According to optB88-vdW, Cd$_{3}$S$_{2}$Te [No. 164] has a unit cell volume of 282.2 Å³ and a number of atoms in the cell of 12.
According to PET-MAD-S 1.6 (machine-learned potential), GeSiO$_{4}$ [No. 65] has a unit cell volume of 102.5 Å³, a number of formula units Z of 2 and a volume per atom of 8.538 Å³.
According to PBEsol, CaAl [No. 63] has a cell volume of 208.5 Å³ and a number of formula units Z of 4.
According to PBE+U, Tl$_{4}$MnF$_{7}$ [No. 119] has a conventional cell volume of 609.8 Å³ and a number of formula units Z of 2.
At the PBE level, Sr$_{2}$Ti$_{2}$O$_{3}$Se$_{3}$ [No. 65] shows a volume of the unit cell (20 atoms) of 374.6 Å³.
According to LDA, Sc$_{2}$CdS$_{4}$ [No. 227] has a unit cell volume (Z = 8) of 1185 Å³.
At the r²SCAN level, NaPdAs [No. 63] shows a unit cell volume of 231.1 Å³ and a number of formula units Z of 4.
At the HSE06 level, Zn$_{2}$Si$_{2}$PSb$_{3}$ [No. 5] shows a unit-cell volume of 402.8 Å³ and a number of atoms in the cell of 16.